Calculated properties

Al₂BiSb (I4̄2d), (101) slab, a half layer of Bi termination above Al, from the bulk band edges; DFT-HSE06; E_vac − E_VBM 4.64 eV
Ca₃NiMnO₆ (R3̄c), (101̄1) slab, O termination above CaNi, from the bulk band edges; DFT-HSE06; E_vac − E_VBM 5.68 eV
YScO₃ (P6₃/mmc), (101̄2) slab, a half layer of O termination above ScO, from the bulk band edges; DFT-HSE06; E_vac − E_VBM 6.97 eV
AgPb₂ClBr₄ (C2/m), (100) slab, 17.8 Å thick layer; HSE12; E_vac − E_VBM 7.33 eV
Y₅TaWO₁₂ (P1̄), (011̄) slab; DFT-r2SCAN; E_vac − E_VBM 3.60 eV
MgCdTe2 (Pm), (10-1) surface, ending in half a plane of Cd over 2 Te, from the bulk band edges; r²SCAN+rVV10; E_vac − E_VBM 5.70 eV
AgCu₂PSe₄ (I4̄2m), (100) slab, 5.7 Å thick layer; DFT-r2SCAN; E_vac − E_VBM 5.36 eV
Zn₂SnO₄ (Cmmm), (110) slab, 14.4 Å thick layer; DFT-PBEsol; E_vac − E_VBM 6.47 eV; vs measured: Zn2SnO4 (Fd-3m): surface ionisation energy 7.94 eV
Mn2TiS6 (P-3m1), (0001) surface, ending in S over Mn, S and S, from the bulk band edges; r²SCAN+rVV10; E_vac − E_VBM 5.95 eV
CsSb2F7 (C2/c), (010) surface, ending in 2 F over F, from the bulk band edges; DFT-HSE06; E_vac − E_VBM 7.92 eV
RbCrI₃ (C2/c), (110) slab, RbI termination above Rb, from the bulk band edges; r²SCAN+U+rVV10; E_vac − E_VBM 4.60 eV
Mg₃ZnSe₄ (P4̄3m), (100) slab, a half layer of Mg termination above 2 Se, from the bulk band edges; DFT-HSE06; E_vac − E_VBM 6.36 eV
SrFeP₂O₇ (P2₁/c), (100) slab, SrO termination above PO, from the bulk band edges; DFT-HSE06; E_vac − E_VBM 4.40 eV
spinel ZnRh₂O₄, (111) slab; r²SCAN+rVV10; E_vac − E_VBM 4.22 eV
CH₃N₅OZn (Pbcm), (100) slab, H termination above O, from the bulk band edges; r²SCAN+rVV10; E_vac − E_VBM 5.09 eV
MgCuZn2Se4 (I-42m), (100) surface, 11.2 Å film; r²SCAN+D3(BJ); E_vac − E_VBM 5.27 eV